Calculated properties

r2SCAN shifted to the HSE06 gap run on RbScCr2O8 (rubidium scandium chromium oxide) (space group Pnma) finished: refractive index at long wavelengths = 2.01, electronic permittivity = 4.04, refractive index at 589 nm = 2.09, birefringence at long wavelengths = 0.014, birefringence at 589 nm = 0.020, Abbe number = 17
r2SCAN shifted to the HSE06 gap run on SrBr2·2H2O (space group C2/c) finished: refractive index at long wavelengths = 1.73, electronic permittivity = 3.00, refractive index at 589 nm = 1.76, birefringence at long wavelengths = 0.056, birefringence at 589 nm = 0.058, Abbe number = 39